DFT results

At the r²SCAN+rVV10 level, VSnKTe4 (Pm) shows an EFG Vzz (K) of -1.53 ×10²¹ V/m², an EFG asymmetry (K) of 0.70, a K NQCC (absolute value) of 2.23 MHz, a frequency of the uppermost K NQR line of 1.20 MHz, an EFG Vzz (Sn) of -0.74 ×10²¹ V/m² and an EFG asymmetry (Sn) of 0.29.